Calculated properties

compound  space group  method  Fermi energy range ΔEF between the two doping limits [eV]
In2Ba3O6  I4/mmm  derived from HSE06, and from the study of doping limits (r2SCAN, against HSE06's band edges)  1.89